DFT results

r2SCAN meta-GGA predicts that orthorhombic ZrFeB$_4$ (Cmmm, no. 65) has an average Bader volume of Zr of 11.4 Å^3, an average Bader volume of Fe of 9.2 Å^3 and an average Bader volume of B of 8.0 Å^3.